First-principles data

Compound & Space group & Functional & Basal-plane resistivity due to electron-phonon scattering at 300 K [μΩ·cm] & Phonon resistivity ρ$_{ph}$ parallel to c at T = 300 K [μΩ·cm] & Electron-phonon coupling constant λ & Electron mean free path at 300 K [nm] \\
\hline
Ti4InSnC2 & P-6m2 & r²SCAN & 13.45 & 39.94 & 0.214 & 10.46 \\